DFT results

Task: estimate the DFT (r2SCAN) result for Ba2Au2Al6Ge3 (I4mm).
Answer: elastic constant C11 123 GPa, elastic constant C12 33.0 GPa, elastic constant C13 41.3 GPa, elastic constant C33 73.8 GPa, elastic constant C44 23.4 GPa and elastic constant C66 35.4 GPa

Q: What does DFT (r2SCAN) give for Y₂CuGeBi (#194)?
A: The elastic constant C11 is 145 GPa, the elastic constant C12 is 48.9 GPa, the elastic constant C13 is 51.5 GPa, the elastic constant C33 is 112 GPa and the elastic constant C44 is 55.7 GPa.